Calculated properties

## KNaTa2O6 [Amm2], at 7.5 GPa
PBEsol results
longest O bond length in the first coordination shell: 1.978 angstrom
(V − V_0)/V_0: -3.333 %

## C6H10N2O4 [Ibam], at 8 GPa
HSE06+D3 results
longest O bond length in the first coordination shell: 1.261 angstrom
(V − V_0)/V_0: -16.70 %